DFT results

- hexagonal Zr₂RuC (No. 194): AM05 electronic DOS in a window of about ±0.2 eV centered on the Fermi energy 0.673 states/eV per atom
- IrCuGa2 (P4/mmm): GGA-PBE electronic DOS in a window of about ±0.2 eV centered on the Fermi energy 0.369 states/eV per atom, average vF 4.448 10⁵ m/s
- cubic WNb (No. 221): GGA-PBEsol electronic DOS in a window of about ±0.2 eV centered on the Fermi energy 0.578 states/eV per atom, directionally averaged bare plasma frequency 8.360 eV, product of resistivity and electron mean free path, averaged over directions 6.648 10⁻¹⁶ Ω m²
- half-Heusler MgNiSb (No. 216): GGA-PBEsol electronic DOS in a window of about ±0.2 eV centered on the Fermi energy 0.474 states/eV per atom, average vF 6.858 10⁵ m/s, G_VRH 48.34 GPa, Young's modulus (Voigt–Reuss–Hill average) 123.6 GPa, C11 160.5 GPa, C12 59.56 GPa
- WP (P-6m2): DFT-LDA electronic DOS in a window of about ±0.2 eV centered on the Fermi energy 0.371 states/eV per atom, average vF 6.962 10⁵ m/s, directionally averaged bare plasma frequency 6.071 eV, Drude plasma frequency for light polarized in the basal plane 5.681 eV, Drude plasma frequency for light polarized along c 6.785 eV, product of resistivity and electron mean free path, averaged over directions 10.21 10⁻¹⁶ Ω m²
- tetragonal Pb₂FeNbO₆ (No. 123): LDA (VWN) electronic DOS in a window of about ±0.2 eV centered on the Fermi energy 0.320 states/eV per atom, spin polarization near the Fermi level -44.55 %, maximum local spin moment 3.129 μB [measured: PbFe0.5Nb0.5O3 (alloy, rhombohedral perovskite, R3): ordered moment = 2.55 μB (polycrystal, for Fe, 4.2 K, neutron diffraction)]
- CsCl-type YZn: DFT-LDA electronic DOS in a window of about ±0.2 eV centered on the Fermi energy 1.181 states/eV per atom, average vF 2.736 10⁵ m/s
- HfPd2Al (Fm-3m), on the lattice of HfCu2Al: GGA-PBEsol electronic DOS in a window of about ±0.2 eV centered on the Fermi energy 0.554 states/eV per atom, average vF 4.633 10⁵ m/s
- cubic Laves phase LaNi₂: DFT-LDA electronic DOS in a window of about ±0.2 eV centered on the Fermi energy 0.587 states/eV per atom, G_VRH 36.84 GPa, Young's modulus (Voigt–Reuss–Hill average) 100.9 GPa, C11 170.3 GPa, C12 109.1 GPa, C44 41.72 GPa
- Ti3Ru2Al (P4/mmm): GGA-PBEsol electronic DOS in a window of about ±0.2 eV centered on the Fermi energy 0.622 states/eV per atom, G_VRH 80.00 GPa, Young's modulus (Voigt–Reuss–Hill average) 208.7 GPa, C11 317.6 GPa, C12 105.5 GPa, C13 149.8 GPa
- B19 WIr, -0.75% biaxial strain in the (001) plane: GGA-PBE electronic DOS in a window of about ±0.2 eV centered on the Fermi energy 0.631 states/eV per atom, average vF 5.666 10⁵ m/s, strain energy 3.932 meV per atom, mean in-plane normal stress in the tension-positive convention -5.535 GPa
- AuAgSc2 (Fm-3m): GGA-PBEsol electronic DOS in a window of about ±0.2 eV centered on the Fermi energy 0.790 states/eV per atom, average vF 4.099 10⁵ m/s, G_VRH 37.65 GPa, Young's modulus (Voigt–Reuss–Hill average) 100.9 GPa, C11 135.2 GPa, C12 89.89 GPa
- PtPdNi2 (Pmmm), (110) surface, 8.7 Å film: GGA-PBE electronic DOS in a window of about ±0.2 eV centered on the Fermi energy 1.625 states/eV per atom, spin polarization near the Fermi level -67.32 %, maximum local spin moment 0.875 μB
- tetragonal ScNi₂Si₂ (No. 139): WC electronic DOS in a window of about ±0.2 eV centered on the Fermi energy 0.702 states/eV per atom
- InGaSbP3 (P3m1), on the lattice of InGaAlP3: DFT-LDA electronic DOS in a window of about ±0.2 eV centered on the Fermi energy 0.521 states/eV per atom
- hexagonal Ni₃Sn: GGA-PBE (remark: doubtful) electronic DOS in a window of about ±0.2 eV centered on the Fermi energy 0.584 states/eV per atom